Computed values

crystal, symmetry, functional, remark, result
Ag1 Au1 Ba2, "Pmc2₁, #26", r2SCAN, -, N(EF) 0.63 per eV per atom
Rb3PrSm2Te6, C2/m, HSE06, 4f levels left out, calculated band gap 1.91 eV